Calculated properties

- WMoRu3Ag3 (Amm2): HISS unit cell volume (16 atoms) 246.2 Å³
- Fe3Pt (Immm, No. 71): r²SCAN unit cell volume 103.2 Å³, number of formula units Z 2
- NiTiSi2O7 (P1, No. 1): r2SCAN+U unit cell volume (Z = 1) 118.4 Å³, volume per atom 10.76 Å³
- Na3MnO4 (I-42m, No. 121): r²SCAN unit cell volume (Z = 2) 214.5 Å³
- α-SnSe (Pnma): PET-OMATPES (a learned potential that was trained on r2SCAN), at its own relaxed structure and not DFT's unit cell volume (Z = 4) 226.0 Å³
- AgGa3As2Se2 (P-4m2, No. 115): r²SCAN unit cell volume 190.9 Å³, number of formula units Z 1
- stannite Zn2CuInS4 (I-42m, No. 121): GGA-PBEsol unit cell volume (Z = 2) 320.0 Å³
- RuIr3O8 (Immm, No. 71): r²SCAN unit cell volume 253.7 Å³, number of atoms in the cell 24
- orthorhombic perovskite calcium zirconate: r2SCAN+D3 unit cell volume (20 atoms) 255.6 Å³
- CBTS (BaCu2SnS4) (P3121, No. 152): r²SCAN unit cell volume (Z = 3) 555.8 Å³
- NiAl (C2/m): r²SCAN unit cell volume (Z = 6) 146.2 Å³, volume per atom 12.19 Å³
- LiNbIrIn (F-43m): PET-OMAD-S (machine-learned potential) unit cell volume 250.3 Å³, number of formula units Z 4
- Fe3Ni4Al8 (Pm-3m, No. 221): r²SCAN unit cell volume (15 atoms) 187.2 Å³, volume per atom 12.48 Å³
- NaNiO6I (P312, No. 149): SevenNet-l3i5 (machine-learned potential) unit cell volume 115.7 Å³, number of atoms in the cell 9
- Lu2TaNbO8 (P2): GGA-PBEsol unit cell volume 140.7 Å³, number of atoms in the cell 12
- Pt2Cu3 (R-3m): vdW-DF3-opt1 unit cell volume (hexagonal axes) 197.3 Å³, number of atoms in the cell 15